crystal & symmetry & method & remark & result \\
\hline
CsRbNa₂S₂ & #99 & WC & - & unit cell volume 171.7 Å³; number of atoms in the cell 6; volume per atom 28.62 Å³ \\
In2B2As3Sb & Cm & MACE-MPA-0 (machine-learned potential) & doubtful: it relaxed to a cell whose proportions differ from the given one's by over 8% & unit cell volume 345.6 Å³; number of formula units Z 2; volume per atom 21.60 Å³ \\
GeZrO4 & P-4m2 & r²SCAN & - & unit cell volume (Z = 1) 64.00 Å³ \\
HfZr₂TiN₄ & #47 & GGA-PBEsol & - & unit cell volume 89.28 Å³; number of formula units Z 1; volume per atom 11.16 Å³ \\